Simulation summary

At the GGA-PBEsol level, Ir2CoAl4 (space group R-3m, no. 166) shows a density of states within about 0.2 eV of the Fermi level of 0.539 states/eV per atom, a shear modulus (Hill average) of 75.57 GPa, a Young's modulus (Hill average) of 199.3 GPa, an elastic constant C11 of 305.5 GPa, an elastic constant C12 of 133.6 GPa and an elastic constant C13 of 124.1 GPa.
According to r2SCAN shifted to the HSE06 gap, LiCuPdO4 (space group Imma, no. 74) has a refractive index at long wavelengths of 2.51, an electronic permittivity of 6.29, a refractive index at 589 nm of 2.71, a birefringence at long wavelengths of 0.054, a birefringence at 589 nm of 0.019 and an onset of direct absorption at 1 per μm of 2.56 eV.